Simulation summary

When KTl (Cmce) is measured, the formation enthalpy is -13.5 kcal/mol (298 K). Calculations on orthorhombic KTl in #64 with r²SCAN yield an energy above hull of 0.0 meV/atom, a cohesive energy of 1.65 eV/atom, a density of 5.04 g/cm³ and a formation energy with spin-orbit coupling of -0.225 eV/atom.
With r2SCAN with HSE06 band edges, we obtain for F at the O position (F_O) in rutile germanium dioxide (growth conditions most conducive to defect formation) (remark: further charges may be stable) a formation energy with Fermi level at valence band top (charge +1) of -2.20 eV and a formation energy with Fermi level at valence band top (charge 0) of 1.52 eV.